Computed values

According to r²SCAN, ScMn2B4 [Immm] has a computed band gap of 0.00 eV.
At the r²SCAN level, Ni5PdGa2 [Pbam] shows a Ni 3d partial density of states at the Fermi level per eV per Ni atom of 0.64, a Pd 4d partial density of states at the Fermi level per eV per Pd atom of 0.24, a Ga 4s partial density of states at the Fermi level per eV per Ga atom of 0.13 and a Ga 4p partial density of states at the Fermi level per eV per Ga atom of 0.15.
At the r²SCAN level, Na2MgB4N4H20 [I41/a] shows a Pugh's ratio B/G of 2.61, a compressional wave velocity of 4.72 km s⁻¹, a transverse wave speed c_T of 2.38 km s⁻¹, a mean acoustic wave velocity of 2.66 km s⁻¹, a Debye temperature (Θ_D) of 386 K and a minimum lattice contribution to the thermal conductivity of 1.2 W/(m K).
According to r2SCAN+U, Sr2CoUO6 [P21/c] (at 600 K) has a frequency at which the normalised accumulated lattice thermal conductivity for 100 nm crystallites reaches 50% of 65 1/cm and a frequency at which the normalised accumulated lattice thermal conductivity for 100 nm crystallites reaches 90% of 491 1/cm.
At the r2SCAN+rVV10 level, Na(110) on Zr-terminated Zr₂SnC(0001) (211 MAX type) shows a reversible work per unit area to separate the interface into two free surfaces of 1.37 J/m^2, a W_ad (capped at 2γ_metal) of 0.53 J/m^2, a contact angle of 0 deg and an equilibrium interface separation d_eq of 3.02 angstrom.
According to r²SCAN, the Sr-Ir compound Sr₄Ir [#141] has a N(E_F) with SOC of 0.63 per eV per atom.
According to r²SCAN, Zr2GeAs3 [P-4m2] has a shortest Ge–As bond length of 2.63 angstrom and a shortest Zr–As bond length of 2.79 angstrom.
According to r2SCAN+SOC, marcasite-type ruthenium diantimonide (remark: The undoped crystal's own electrons and holes change the coefficient by 10 μV/K or more up to 10¹⁸ per cm³ at 300 K, up to 10²⁰ at 600 K and up to 10²⁰ at 900 K, and the second set's often at heavier doping and lower temperature too. Those values hang on the gap, and on giving electrons and holes the same relaxation time. HSE06 gives these bands a gap of 0.52 eV) has a σ_aa/τ at zero doping and T = 300 K of 0.098 ×10¹⁸ per Ω m s, a σ_aa/τ at zero doping and T = 600 K of 1.5 ×10¹⁸ per Ω m s, a σ_aa/τ at zero doping and T = 900 K of 5.2 ×10¹⁸ per Ω m s, an undoped electrical conductivity over relaxation time along the b axis at room temperature of 0.073 ×10¹⁸ per Ω m s, an undoped electrical conductivity over relaxation time along the b axis at 600 K of 1.3 ×10¹⁸ per Ω m s and an undoped electrical conductivity over relaxation time along the b axis at 900 K of 4.5 ×10¹⁸ per Ω m s.
At the PBE0 level, a defect pair of substitutional S on the O site and substitutional S on the O site in monoclinic gallium oxide (remark: S_O–S_O(+4) may not be converged; the host may rearrange around S_O–S_O(+4)) shows a binding energy for S(O)²⁺ + S(O)²⁺ → (S(O)–S(O))⁴⁺ (positive means attraction) of -0.63 eV.
According to r²SCAN, the Ti-Mn-Pd-In compound Ti₈MnPd₃In₄ [#123] has a modulus of rigidity of 34 GPa and an elastic modulus of 92 GPa.
At the r²SCAN level, L12 Mg3In [Pm-3m] shows a plasma frequency ω_p of 7.8 eV, a r.m.s. band velocity at the Fermi level of 1.17 ×10⁶ m/s, a density of states at the Fermi level for both spins of 0.38 per eV per atom, an EPC constant λ of 0.37, a λ_tr of 0.33 and a phonon energy at 50% of the integrated transport EPC strength λ_tr of 10 meV.
According to r2SCAN+rVV10, I4/mmm HfH2(101) on Fm-3m Ar(111), fit 4 (remark: this method failed a lab check: work of separation) has a work per unit area to separate the interface into two free surfaces of 0.158 J/m^2.
At the r2SCANh level, the manganese platinum oxide MnPtO₄ [#2] shows a largest local magnetic moment (spin contribution) of 2.997 Bohr magnetons.
According to r2SCAN+rVV10, orthorhombic Cu₃Sn(100) on a tetragonal TaO₂(100) substrate has a work per unit area to separate the interface into two free surfaces of 0.964 J/m^2, a minimum distance across the interface d_min of 2.04 angstrom and a contact potential difference (CPD) of -0.0384 eV.
At the r²SCAN level, the titanium tantalum gallium carbide Ti₃TaGa₂C₂ [#156] shows a ρ(300 K) of 31.0 micro-ohm cm.
According to HSE06+SOC, Ga₂Te₅ (digallium pentatelluride) [#36] has a n_i(600 K) of 2.3e+15 cm⁻³ and a n_i(900 K) of 1.8e+17 cm⁻³.
According to DD-RSH-CAM, interstitial H in Mg3Si6P8 [P4332] has a trap level E_t − E_v (+/-) of 1.96 eV and a trap depth E_c − E_t (+/-) of 0.88 eV.
According to r2SCAN+U, the sodium strontium molybdenum oxide Na₃Sr₂MoO₆ [#12] has an energy above hull (E_hull) of 43 meV per atom and a crystal density of 4.26 g cm⁻³.
At the r²SCAN level, the barium lanthanum fluoride BaLa₂F₈ [#12] shows a crystal density of 5.25 g cm⁻³.
According to r2SCAN+rVV10, C11H6O4 [P-1] has an elastic stiffness C11 of 35.7 GPa, an elastic stiffness C12 of 9.3 GPa, an elastic stiffness C13 of 11.8 GPa, an elastic stiffness C22 of 18.3 GPa, an elastic stiffness C23 of 12.3 GPa and an elastic stiffness C33 of 28.1 GPa.
At the r²SCAN level, the scandium iridium germanide Sc₄IrGe₈ [#25] shows a L* of 78, a colour parameter a* of 0.00, a CIE b* of 0.00 and a colour coordinate C* (CIELAB) of 0.00.
At the r2SCAN+DMFT at 600 K with a fixed double counting, paramagnetic level, the Ni-Pd-Au compound NiPd₃Au₇ [#8] (double counting: fixed, bands: r2scan, kelvin: 600) shows a charge gap of the paramagnetic DMFT solution of 0.0 eV, a max. long-lived local moment m_z (DMFT, PM phase) of 0.72 Bohr magnetons and a highest DMFT-calculated instantaneous local moment along the quantization axis of 1.01 Bohr magnetons.
According to r2SCAN+rVV10, γ′-Cu₃Al(001) on a cubic ScPt₃(111) substrate has a work per unit area to separate the interface into two free surfaces of 3.64 J/m^2, a minimum distance across the interface d_min of 2.41 angstrom and a contact potential difference (CPD) of -0.51 eV.
At the r2SCAN with HSE06 band edges level, an Ag vacancy in Ag₄P₂S₇ [#15] (8f position, fractional coordinates 0.04, 0.22, 0.05, synthesis conditions most favouring the defect) shows an E_form at the VBM (q = 0) of 0.93 eV and an E_form at the VBM (q = -1) of 1.05 eV.
According to r²SCAN, Tl2HgSiSe4 [I-42m] has a modulus of rigidity of 11 GPa and an elastic modulus of 30 GPa.
According to r2SCAN+rVV10 with HSE06 band edges, Cd(0001) on Al₂O₃(100) (β-gallia structure) has an n-type Schottky barrier height of 2.43 eV.
According to r²SCAN, the Sc-Ni-Pd compound ScNiPd [#12] has a ρλ along the worst axis of 20.8 ×10⁻¹⁶ Ω m².
According to HSE12s, HfCuAg [I4mm] (on the lattice of HfAuAg) has a computed band gap of 0.00 eV.
According to r²SCAN, the calcium nickel ruthenium phosphide CaNiRuP₂ [#119] (remark: metallic, and in good metals electrons carry most of the heat) has a Pugh's ratio B/G of 1.48, a compressional wave velocity of 6.03 km s⁻¹, a transverse wave speed c_T of 3.59 km s⁻¹, a mean acoustic wave velocity of 3.98 km s⁻¹, a Debye temperature (Θ_D) of 480 K and a minimum lattice contribution to the thermal conductivity of 1.2 W/(m K).
At the HSE06 level, rhombohedral antimony selenide [#166] shows a computed direct gap E_g,dir of 0.307 eV. In the lab, Sb2Se3 (phase not stated) shows a smallest direct gap of 1.17 eV (polycrystal, stoichiometric).
At the r2SCAN shifted to the HSE06 gap level, Ca3(AsO4)2 [C2/m] shows a RI (long-wavelength limit) of 1.73, an ε_inf of 2.98, an index of refraction at 589 nm of 1.75, a static electronic birefringence of 0.050, a birefringence (λ = 589 nm) of 0.052 and an Abbe number V_d of 54.
According to r2SCAN+rVV10, C₆H₂₂CuN₄O₈ [#2] has a N 2p electron count per atom (filled states) of 4.1, a N 2p-band center vs. VBM (occupied states) of -6.17 eV, a H 1s electron count per atom (filled states) of 0.5, a H 1s-band center vs. VBM (occupied states) of -7.12 eV, a Cu 3d electron count per atom (filled states) of 9.3 and a Cu 3d-band center vs. VBM (occupied states) of -2.20 eV.